Simulation summary

r2SCAN meta-GGA gives hexagonal Ni5Ir in P-62m an ω_max of 286 cm^-1, an arithmetic mean of the phonon frequencies of 188 cm^-1, a ΘD from the first moment of the phonon DOS of 361 K, a largest gap in the vibrational density of states (VDOS) of 0 cm^-1, a ZPE of 35.0 meV/atom and a specific heat capacity at constant volume cV (T = 298 K) of 0.286 J/(g K).

DFT (PBEsol) gives rhombohedral CsPrS2 in R-3m an average vF of 0.463 10⁵ m/s, a spin polarisation in the vicinity of the Fermi level of 100 % and a maximum spin magnetic moment on a single atom of 1.983 μB.

r2SCAN meta-GGA predicts that orthorhombic CuPd2PtO6 in Cmmm has a normalized volume derivative of the magnetic moment, (V/M)(dM/dV) of 0.55 and a hydrostatic bulk modulus of 199 GPa.

r2SCAN meta-GGA predicts that cubic Ba2CdAmO6 in Fm-3m has a principal EFG component Vzz at the O site of 6.69 ×10²¹ V/m², an asymmetry parameter of the electric field gradient at O of 0.00, a magnitude of e²qQ/h at the O site of 4.14 MHz and a highest ν_NQR(O) of 1.24 MHz.

r2SCAN meta-GGA gives rhombohedral LiAgPd2F6 in R3 an in-plane electron effective mass m*ab of 4.9 m_0 and an effective mass of electrons along the crystallographic c axis of 3.0 m_0.

r²SCAN+rVV10 gives monoclinic Li3Sr2PaSe6 in C2/m a ΔHf of -1.78 eV per atom.

r2SCAN meta-GGA gives a (001) slab of tetragonal Mg3MnTe4 in I-42m a specific surface energy of 0.51 J/m2.

r2SCAN meta-GGA predicts that tetragonal Zr2Rh2Ag in P4/mbm has a minimum Zr–Rh interatomic distance of 2.67 Å and a minimum Rh–Ag interatomic distance of 2.93 Å.

r2SCAN meta-GGA predicts that orthorhombic Fe14IrGa in Cmmm has a DOS(EF) (with SOC) of 0.51 per eV per atom.

r2SCAN meta-GGA gives CuMn2O6 in P-31m a mean atomic spin moment of manganese including its induced spin density of 1.49 μB.

DFT (PBEsol) predicts that cubic Cr6AlP in Pm-3 has a density of states N(E) averaged over approximately EF ± 0.2 eV of 0.642 states/eV per atom, a G_VRH of 154.3 GPa, a Young's modulus (Voigt–Reuss–Hill average) of 384.6 GPa, an elastic stiffness c11 of 488.0 GPa, an elastic stiffness c12 of 135.2 GPa and an elastic stiffness c44 of 141.1 GPa.

r2SCAN meta-GGA gives monoclinic AuSnF in C2 a ρ × λ (worst axis) of 38.3 ×10⁻¹⁶ Ω m².